{"compound": "AgPt9Pd2", "space_group": "P4/mmm", "method": "DFT-r2SCAN", "volume of the unit cell [Å³]": 183.7, "number of formula units Z": 1}
{"compound": "MoW2N3", "space_group": "P-6m2", "method": "DFT-r2SCAN", "volume of the unit cell [Å³]": 61.42, "number of formula units Z": 1}